Simulation summary

[DFT (r2SCAN)] Co5Zn (P-62m, hexagonal): energy above the ground-state hull = 63 meV atom⁻¹, cohesive energy = 4.14 eV atom⁻¹, density of states at the Fermi level = 0.61 per eV per atom, band value of the electronic specific heat coefficient = 8.64 mJ/(mol K²), theoretical density = 9.04 g/cm3
[r2SCAN+rVV10] InSe (indium(II) selenide) (C2/m, monoclinic): heat capacity at constant volume (50 K) = 22.0 J/(mol K), heat capacity at constant volume (100 K) = 37.2 J/(mol K), heat capacity at constant volume (200 K) = 46.0 J/(mol K), heat capacity at constant volume (298 K) = 48.0 J/(mol K), heat capacity at constant volume (600 K) = 49.4 J/(mol K), heat capacity at constant volume (1000 K) = 49.8 J/(mol K) [experiment: InSe (phase not stated): heat capacity = 49.8 J/(mol K) (powder, 298.15 K, average of two measurements)]
[DFT (r2SCAN)] Sc3Ag4Al2 (C2/m, monoclinic): energy above the ground-state hull = 70 meV atom⁻¹, cohesive energy = 3.72 eV atom⁻¹, density of states at the Fermi level = 0.57 per eV per atom, band value of the electronic specific heat coefficient = 12.15 mJ/(mol K²), theoretical density = 6.07 g/cm3
[DFT (r2SCAN)] Y4CuGa (C2/c, monoclinic): energy above the ground-state hull = 93 meV atom⁻¹, cohesive energy = 4.13 eV atom⁻¹, density of states at the Fermi level = 0.76 per eV per atom, band value of the electronic specific heat coefficient = 10.80 mJ/(mol K²), theoretical density = 5.06 g/cm3